Al<sub>4</sub>In<sub>3</sub>NaSe<sub>8</sub> (P1); r²SCAN+rVV10; volume of the conventional unit cell (16 atoms): 403.0 Å³
AlTe (R-3m); r²SCAN+rVV10; unit-cell volume (hexagonal axes): 377.0 Å³; number of formula units Z: 6
SnMgS<sub>3</sub> (P1); DFT (PBEsol) (remark: doubtful: it relaxed to a cell whose proportions differ from the given one's by over 8%); unit-cell volume: 216.6 Å³; number of atoms in the cell: 10
Ca2NiZn2 (Immm); DFT (PBEsol); unit cell volume (10 atoms): 205.1 Å³
PtCo<sub>5</sub>Fe<sub>4</sub> (Cmmm); DFT (PBEsol); unit cell volume (20 atoms): 231.9 Å³; volume per atom: 11.59 Å³
Si5C3 (Cm); non-SCC DFTB (tight binding); unit cell volume (16 atoms): 228.9 Å³
WMoN2 (Imm2); DFT (PBE); unit-cell volume: 82.33 Å³; number of formula units Z: 2
cubic perovskite SnCaO<sub>3</sub>; DFT (PBE); unit cell volume (5 atoms): 66.71 Å³
La2CoAlO6 (P4/mmm); CHGNet 0.3.0 (machine-learned potential); unit-cell volume (10 atoms): 112.9 Å³
Mg3Y2Sb4 (P-43m); DFT (PBE); cell volume V (Z = 1): 321.6 Å³; volume per atom: 35.73 Å³
9R perovskite BaSiO<sub>3</sub>; r2SCAN meta-GGA; volume of the unit cell (hexagonal axes): 532.8 Å³; number of atoms in the cell: 45
Hg<sub>2</sub>CdTe<sub>2</sub>Se (Cmc2<sub>1</sub>); r²SCAN+D3(BJ); cell volume V (Z = 4): 783.7 Å³; volume per atom: 32.65 Å³
PdTi<sub>3</sub>O (Cmcm); r2SCAN meta-GGA; cell volume: 272.6 Å³; number of atoms in the cell: 20; volume per atom: 13.63 Å³
Cu<sub>4</sub>Rh<sub>2</sub>La<sub>3</sub> (C2/m); r2SCAN meta-GGA; cell volume (Z = 2): 374.0 Å³; volume per atom: 20.78 Å³
HfLa<sub>2</sub>N<sub>3</sub> (P-3m1); r2SCAN meta-GGA; conventional cell volume (Z = 1): 93.66 Å³; volume per atom: 15.61 Å³
Al<sub>3</sub>Au<sub>4</sub> (I4/mmm); TM; unit-cell volume: 225.4 Å³; number of atoms in the cell: 14; volume per atom: 16.10 Å³
Al<sub>2</sub>Ga<sub>2</sub>Mn<sub>3</sub> (C2/m); r2SCAN meta-GGA; volume of the conventional unit cell: 197.8 Å³; number of formula units Z: 2
Ni<sub>2</sub>Ta<sub>5</sub> (I4/mmm); DFT (PBEsol); unit-cell volume: 218.5 Å³; number of formula units Z: 2; volume per atom: 15.61 Å³
Mg2NbO2F3 (Imm2); r2SCAN meta-GGA; unit-cell volume: 349.4 Å³; number of atoms in the cell: 32; volume per atom: 10.92 Å³
Ga<sub>4</sub>InSb<sub>2</sub>P<sub>3</sub> (Cm); GAM; unit cell volume: 515.4 Å³; number of formula units Z: 2
CoFe<sub>3</sub> (Cmmm); DFT (PBEsol); conventional cell volume (8 atoms): 87.52 Å³
GaIn<sub>2</sub>AgSc<sub>4</sub> (R-3m); r2SCAN meta-GGA; cell volume V (hexagonal axes, Z = 3): 502.8 Å³
Mg2ZnCdPt2O8 (Imm2); MACE-MPA-0+D3(BJ) (machine-learned potential); conventional cell volume: 328.9 Å³; number of atoms in the cell: 28
PtCo (Pm-3m); AM05; cell volume: 25.98 Å³; number of atoms in the cell: 2